First-principles data

When a (0001)-oriented Ho2AuZn16 surface (R3m, rhombohedral) is calculated with RPBE (remark: relaxed again to a volume 8% larger than its try's), the E_ad of C using RPBE is 2.27 eV. We ran RPBE on a (10-14)-oriented Pd2GaSn3 surface (R-3m, rhombohedral) (slab: large) and found that its E_ad of C using RPBE is 4.47 eV, its ΔE_ads(CH3) at the RPBE level is 0.76 eV and its energy of adsorption of C minus that of CH3 using the Hammer–Hansen–Nørskov revised PBE (RPBE) functional is 3.71 eV. We ran RPBE on a (001)-oriented Pt2SbTe3 surface (C2/m, monoclinic) (slab: large) and found that its E_ad of C using RPBE is 4.60 eV, its ΔE_ads(CH3) at the RPBE level is 0.87 eV and its energy of adsorption of C minus that of CH3 using the Hammer–Hansen–Nørskov revised PBE (RPBE) functional is 3.73 eV. When a (100)-oriented RbPt4Si4 surface (I4/m, tetragonal) is calculated with RPBE, the E_ad of C using RPBE is 2.695 eV, the ΔE_ads(CH3) at the RPBE level is -0.01 eV and the energy of adsorption of C minus that of CH3 using the Hammer–Hansen–Nørskov revised PBE (RPBE) functional is 2.71 eV. When a (110)-oriented chalcopyrite ZnSnAs2 surface (I-42d, tetragonal) is calculated with RPBE (remark: relaxed again to a volume 9% larger than its try's), the E_ad of C using RPBE is 4.05 eV. We ran RPBE on the (101) surface of MnP-type PdGe (Pnma) and found that its E_ad of C using RPBE is 3.50 eV, its ΔE_ads(CH3) at the RPBE level is 0.80 eV and its energy of adsorption of C minus that of CH3 using the Hammer–Hansen–Nørskov revised PBE (RPBE) functional is 2.71 eV.